compound, space group, system, functional, remark, result
4H-SiC, P63mc, C on Si's site next to interstitial N, DFT-r2SCAN, the host may rearrange around C_Si–N_i(+3); C_Si–N_i(+2) can rearrange into a lower defect; the host may rearrange around C_Si–N_i(+2); C_Si–N_i can rearrange into a lower defect, transition level above valence band (+3/+2) -0.02 eV
tetragonal AgIn2AsS2, I-4m2, As vacancy (V(As)), r2SCAN+rVV10 with HSE06 band edges, further charges may be stable, transition level above valence band (+1/-1) 0.41 eV; transition level below conduction band (+1/-1) 0.39 eV
tetragonal zinc diarsenide (ZnAs2), P43212, Zn vacancy (V(Zn)), r2SCAN with HSE06 band edges, further charges may be stable, transition level above valence band (0/-1) 0.22 eV; transition level below conduction band (0/-1) 1.51 eV; transition level above valence band (-1/-2) 0.49 eV; transition level below conduction band (-1/-2) 1.25 eV
Ag2BiSbSe4, Imma, Pb on Bi's site, r2SCAN with HSE06 band edges, -, transition level above valence band (0/-1) 0.00 eV; transition level below conduction band (0/-1) 0.66 eV
pyrite-type platinum diarsenide, -, Te substitutional on As (Te(As)), DFT-HSE06, further charges may be stable, transition level above valence band (+1/0) 0.61 eV; transition level below conduction band (+1/0) 0.00 eV
tetragonal YZnAsO, P4/nmm, Zr substitutional on Y (Zr(Y)), DD-RSH-CAM, further charges may be stable, transition level above valence band (+1/0) 1.42 eV; transition level below conduction band (+1/0) 0.44 eV
tetragonal Ag2InGaSe4, I-4, Mg substitutional on In (Mg(In)), r2SCAN+rVV10 with HSE06 band edges, -, transition level above valence band (0/-1) 0.05 eV; transition level below conduction band (0/-1) 1.13 eV
Ca4P6O19, P-1, "F on O's site, site 2i at 0.18 0.97 0.44", r2SCAN with HSE06 band edges, -, transition level above valence band (+1/-1) 4.49 eV; transition level below conduction band (+1/-1) 2.95 eV